Calculated properties

DFT (r2SCAN) predicts that VFe3 in Fm-3m has a distance to the convex hull of 12 meV atom⁻¹, an atomisation energy per atom of 4.77 eV/atom, a total density of states (TDOS) at EF of 0.49 per eV per atom, an unenhanced Sommerfeld coefficient γ of 4.64 mJ/(mol K²) and a mass per unit volume of 7.50 g cm⁻³.
DFT (r2SCAN) gives RhPd2Au in R-3m a distance to the convex hull of 86 meV atom⁻¹, an atomisation energy per atom of 4.24 eV/atom, a total density of states (TDOS) at EF of 0.93 per eV per atom, an unenhanced Sommerfeld coefficient γ of 8.80 mJ/(mol K²), a mass per unit volume of 13.81 g cm⁻³ and a heat of formation with spin-orbit effects included of 0.024 eV/atom.
DFT (r2SCAN) predicts that CoSn3 in Cmce has a distance to the convex hull of 91 meV atom⁻¹, an atomisation energy per atom of 3.54 eV/atom, a total density of states (TDOS) at EF of 0.31 per eV per atom, an unenhanced Sommerfeld coefficient γ of 2.92 mJ/(mol K²), a mass per unit volume of 8.16 g cm⁻³ and a heat of formation with spin-orbit effects included of 0.095 eV/atom.
DFT (r2SCAN) gives Mg3AuGa3Ge2 in P-62m a distance to the convex hull of 40 meV atom⁻¹, an atomisation energy per atom of 2.98 eV/atom, a total density of states (TDOS) at EF of 0.23 per eV per atom, an unenhanced Sommerfeld coefficient γ of 4.95 mJ/(mol K²), a mass per unit volume of 6.32 g cm⁻³ and a heat of formation with spin-orbit effects included of -0.236 eV/atom.
DFT (r2SCAN) gives Ti2CuAl in P4/mmm a distance to the convex hull of 50 meV atom⁻¹, an atomisation energy per atom of 4.49 eV/atom, a total density of states (TDOS) at EF of 0.55 per eV per atom, an unenhanced Sommerfeld coefficient γ of 5.16 mJ/(mol K²) and a mass per unit volume of 5.11 g cm⁻³.
DFT (r2SCAN) gives Ta3W5 in Im-3m a distance to the convex hull of 17 meV atom⁻¹, an atomisation energy per atom of 8.06 eV/atom, a total density of states (TDOS) at EF of 0.45 per eV per atom, an unenhanced Sommerfeld coefficient γ of 8.56 mJ/(mol K²), a mass per unit volume of 18.36 g cm⁻³ and a heat of formation with spin-orbit effects included of -0.100 eV/atom.
DFT (r2SCAN) predicts that VRuRhAl in F-43m has a distance to the convex hull of 58 meV atom⁻¹, an atomisation energy per atom of 5.71 eV/atom, a total density of states (TDOS) at EF of 0.93 per eV per atom, an unenhanced Sommerfeld coefficient γ of 8.72 mJ/(mol K²) and a mass per unit volume of 8.75 g cm⁻³.
DFT (r2SCAN) gives ZnNiCr4Se8 in F-43m a distance to the convex hull of 5 meV atom⁻¹, an atomisation energy per atom of 3.66 eV/atom, a total density of states (TDOS) at EF of 0.05 per eV per atom, an unenhanced Sommerfeld coefficient γ of 1.7 mJ/(mol K²) and a mass per unit volume of 5.58 g cm⁻³.
DFT (r2SCAN) predicts that MgFeRh14 in P4/mmm has a distance to the convex hull of 30 meV atom⁻¹, an atomisation energy per atom of 5.24 eV/atom, a total density of states (TDOS) at EF of 1.05 per eV per atom, an unenhanced Sommerfeld coefficient γ of 39.5 mJ/(mol K²) and a mass per unit volume of 11.46 g cm⁻³.
DFT (r2SCAN) predicts that EuNi2 in Fd-3m has a distance to the convex hull of 0.0 meV atom⁻¹, an atomisation energy per atom of 3.98 eV/atom, a total density of states (TDOS) at EF of 1.25 per eV per atom, an unenhanced Sommerfeld coefficient γ of 8.85 mJ/(mol K²) and a mass per unit volume of 9.52 g cm⁻³.
DFT (r2SCAN) predicts that LaPd2InGa2 in P-3m1 has a distance to the convex hull of 71 meV atom⁻¹, an atomisation energy per atom of 4.09 eV/atom, a total density of states (TDOS) at EF of 0.57 per eV per atom, an unenhanced Sommerfeld coefficient γ of 8.04 mJ/(mol K²) and a mass per unit volume of 8.29 g cm⁻³.
DFT (r2SCAN) gives La2Fe5Si4 in Fmmm a distance to the convex hull of 127 meV atom⁻¹, an atomisation energy per atom of 4.88 eV/atom, a total density of states (TDOS) at EF of 0.29 per eV per atom, an unenhanced Sommerfeld coefficient γ of 7.6 mJ/(mol K²) and a mass per unit volume of 6.04 g cm⁻³.
DFT (r2SCAN) predicts that Sr3Nb5O15 in P4/mbm has a distance to the convex hull of 31 meV atom⁻¹, an atomisation energy per atom of 6.58 eV/atom, a total density of states (TDOS) at EF of 0.11 per eV per atom, an unenhanced Sommerfeld coefficient γ of 6.0 mJ/(mol K²) and a mass per unit volume of 5.24 g cm⁻³.
DFT (r2SCAN) predicts that Sc2Zr4In3C3 in C2/c has a distance to the convex hull of 48 meV atom⁻¹, an atomisation energy per atom of 5.85 eV/atom, a total density of states (TDOS) at EF of 0.46 per eV per atom, an unenhanced Sommerfeld coefficient γ of 13.0 mJ/(mol K²) and a mass per unit volume of 6.27 g cm⁻³.
DFT (r2SCAN) gives Zr2Mn3Fe in Ama2 a distance to the convex hull of 70 meV atom⁻¹, an atomisation energy per atom of 4.40 eV/atom, a total density of states (TDOS) at EF of 0.88 per eV per atom, an unenhanced Sommerfeld coefficient γ of 12.42 mJ/(mol K²) and a mass per unit volume of 6.96 g cm⁻³.
DFT (r2SCAN) gives Rh4SiAs3 in Pm a distance to the convex hull of 30 meV atom⁻¹, an atomisation energy per atom of 5.00 eV/atom, a total density of states (TDOS) at EF of 0.36 per eV per atom, an unenhanced Sommerfeld coefficient γ of 6.88 mJ/(mol K²) and a mass per unit volume of 9.11 g cm⁻³.
r2SCAN+rVV10 gives La2FeC in Immm a distance to the convex hull of 24 meV atom⁻¹, an atomisation energy per atom of 5.41 eV/atom, a total density of states (TDOS) at EF of 0.56 per eV per atom, an unenhanced Sommerfeld coefficient γ of 5.28 mJ/(mol K²) and a mass per unit volume of 5.65 g cm⁻³.
DFT (r2SCAN) predicts that LaCu4Zn2 in I4/mmm has a distance to the convex hull of 24 meV atom⁻¹, an atomisation energy per atom of 3.41 eV/atom, a total density of states (TDOS) at EF of 0.40 per eV per atom, an unenhanced Sommerfeld coefficient γ of 6.65 mJ/(mol K²) and a mass per unit volume of 8.11 g cm⁻³.
DFT (r2SCAN) predicts that CaNi2Cu in R3m has a distance to the convex hull of 60 meV atom⁻¹, an atomisation energy per atom of 3.88 eV/atom, a total density of states (TDOS) at EF of 0.51 per eV per atom, an unenhanced Sommerfeld coefficient γ of 4.80 mJ/(mol K²) and a mass per unit volume of 5.43 g cm⁻³.
DFT (r2SCAN) gives YRh4CuSn2 in R-3m a distance to the convex hull of 22 meV atom⁻¹, an atomisation energy per atom of 5.11 eV/atom, a total density of states (TDOS) at EF of 0.34 per eV per atom, an unenhanced Sommerfeld coefficient γ of 6.48 mJ/(mol K²), a mass per unit volume of 10.16 g cm⁻³ and a heat of formation with spin-orbit effects included of -0.565 eV/atom.
DFT (r2SCAN) predicts that TiNb6V in Cmmm has a distance to the convex hull of 43 meV atom⁻¹, an atomisation energy per atom of 5.96 eV/atom, a total density of states (TDOS) at EF of 1.15 per eV per atom, an unenhanced Sommerfeld coefficient γ of 21.68 mJ/(mol K²) and a mass per unit volume of 7.77 g cm⁻³.
DFT (r2SCAN) gives Ni12Al4C in P4/mmm a distance to the convex hull of 46 meV atom⁻¹, an atomisation energy per atom of 4.93 eV/atom, a total density of states (TDOS) at EF of 0.60 per eV per atom, an unenhanced Sommerfeld coefficient γ of 24.0 mJ/(mol K²) and a mass per unit volume of 7.43 g cm⁻³.
DFT (r2SCAN) gives Hf3IrCu2 in P-3m1 a distance to the convex hull of 29 meV atom⁻¹, an atomisation energy per atom of 6.14 eV/atom, a total density of states (TDOS) at EF of 0.72 per eV per atom, an unenhanced Sommerfeld coefficient γ of 10.14 mJ/(mol K²), a mass per unit volume of 13.94 g cm⁻³ and a heat of formation with spin-orbit effects included of -0.484 eV/atom.
r2SCAN+rVV10 predicts that ordered Ba0.5Ca0.5RhSi in P4mm has a distance to the convex hull of 23 meV atom⁻¹, an atomisation energy per atom of 5.13 eV/atom, a total density of states (TDOS) at EF of 0.45 per eV per atom, an unenhanced Sommerfeld coefficient γ of 3.18 mJ/(mol K²) and a mass per unit volume of 5.14 g cm⁻³.
DFT (r2SCAN) predicts that Mn3Co in P4/mmm has a distance to the convex hull of 5 meV atom⁻¹, an atomisation energy per atom of 3.77 eV/atom, a total density of states (TDOS) at EF of 0.38 per eV per atom, an unenhanced Sommerfeld coefficient γ of 3.56 mJ/(mol K²) and a mass per unit volume of 7.10 g cm⁻³.
DFT (r2SCAN) predicts that V4FeGe3 in I4/mcm has a distance to the convex hull of 0.0 meV atom⁻¹, an atomisation energy per atom of 4.72 eV/atom, a total density of states (TDOS) at EF of 0.38 per eV per atom, an unenhanced Sommerfeld coefficient γ of 7.04 mJ/(mol K²) and a mass per unit volume of 7.16 g cm⁻³.
DFT (r2SCAN) predicts that ScRu2IrC in P4/mmm has a distance to the convex hull of 68 meV atom⁻¹, an atomisation energy per atom of 6.65 eV/atom, a total density of states (TDOS) at EF of 0.29 per eV per atom, an unenhanced Sommerfeld coefficient γ of 3.40 mJ/(mol K²), a mass per unit volume of 11.16 g cm⁻³ and a heat of formation with spin-orbit effects included of -0.369 eV/atom.
DFT (r2SCAN) predicts that C14 Laves phase ScTc2 in P6_3/mmc has a distance to the convex hull of 0.0 meV atom⁻¹, an atomisation energy per atom of 5.84 eV/atom, a total density of states (TDOS) at EF of 1.04 per eV per atom, an unenhanced Sommerfeld coefficient γ of 7.38 mJ/(mol K²) and a mass per unit volume of 7.95 g cm⁻³.
DFT (r2SCAN) gives La3NiGa5 in P-62m a distance to the convex hull of 125 meV atom⁻¹, an atomisation energy per atom of 4.03 eV/atom, a total density of states (TDOS) at EF of 0.52 per eV per atom, an unenhanced Sommerfeld coefficient γ of 10.98 mJ/(mol K²) and a mass per unit volume of 6.85 g cm⁻³.
DFT (r2SCAN) gives CaNiAl in Pnma a distance to the convex hull of 109 meV atom⁻¹, an atomisation energy per atom of 3.78 eV/atom, a total density of states (TDOS) at EF of 0.50 per eV per atom, an unenhanced Sommerfeld coefficient γ of 3.51 mJ/(mol K²) and a mass per unit volume of 3.75 g cm⁻³.
DFT (r2SCAN) gives Y2Au3Zn in Fmmm a distance to the convex hull of 36 meV atom⁻¹, an atomisation energy per atom of 4.13 eV/atom, a total density of states (TDOS) at EF of 0.68 per eV per atom, an unenhanced Sommerfeld coefficient γ of 9.54 mJ/(mol K²), a mass per unit volume of 10.96 g cm⁻³ and a heat of formation with spin-orbit effects included of -0.829 eV/atom.
DFT (r2SCAN) predicts that SrCu2GaSi in Imm2 has a distance to the convex hull of 82 meV atom⁻¹, an atomisation energy per atom of 3.72 eV/atom, a total density of states (TDOS) at EF of 0.36 per eV per atom, an unenhanced Sommerfeld coefficient γ of 4.25 mJ/(mol K²) and a mass per unit volume of 5.74 g cm⁻³.